## In2O3 (Ia-3, No. 206), vacancy-assisted diffusion of substitutional Zr on In sites, bixbyite, -2 charge state
r²SCAN results
migration energy (E_m) for three-dimensional transport: 2.73 eV
energy at the top of the highest solute-atom jump: 2.73 eV

## BN, interstitial H (H_{i}) diffusion, zinc-blende, +1 charge state
HSE results
remark: this method missed its lab check
migration energy barrier for 3D percolation: 0.37 eV

## SnO2, Sn vacancy hopping, rutile, -4 charge state
RPA+ on r2SCAN's orbitals results
remark: In 72 sites r2SCAN's value is 3.32 eV, so it may not be converged with the cell's size; not checked against measurements
activation energy for one hop over the second-shortest distance (3.73 Å): 3.03 eV

## La2O3 (P-3m1), B migration by the interstitial mechanism, hexagonal, charge -1, unpaired electrons: 2
r²SCAN results
remark: If the spin changes on the way, to 0 unpaired electrons, the barrier in r2SCAN could be as low as 1.32 eV; If the spin changes on the way, to 0 unpaired electrons, the barrier in HSE06 could be as low as 1.39 eV
ΔE_m for migration in the (0 0 1) plane: 1.61 eV

## MoS2 (P63/mmc), N migration by the interstitial mechanism, bulk 2H, charge -1
r²SCAN results
ΔE_m for migration in the (0 0 1) plane: 2.30 eV
upper limit of the migration energy for three-dimensional diffusion: 3.13 eV

## LaAlO3, interstitial H (H_{i}) diffusion, rhombohedral, -1 charge state
r²SCAN results
remark: this method missed its lab check
ΔE_m for migration in the (0 0 1) plane: 1.12 eV

## CdTe, interstitial P (P_{i}) diffusion, -1 charge state
r²SCAN results
remark: In r2SCAN, at the highest saddle, a mostly filled level lies 0.28 eV above the host's conduction edge, so with that method's gap the defect may not hold this charge there
migration energy (E_m) for three-dimensional transport: 0.59 eV

## InGaAs2 (P-4m2), Fe migration by the interstitial mechanism, ordered zinc-blende, charge +1, unpaired electrons: 3
r²SCAN results
remark: The search reached its limit of time before it had tried every likely hop, so a lower path is likelier than usual
ΔE_m for migration in the (0 0 1) plane: 0.35 eV
upper limit of the migration energy for three-dimensional diffusion: 0.52 eV

## Si2N2O, interstitial Li (Li_{i}) diffusion, orthorhombic, +1 charge state
r²SCAN results
remark: this method missed its lab check
[0 0 1] migration barrier: 0.15 eV

## Al2O3, O vacancy hopping, θ-phase, +2 charge state
RPA+ on r2SCAN's orbitals results
remark: not checked against measurements
E_m (shortest jump, 2.54 Å): 1.93 eV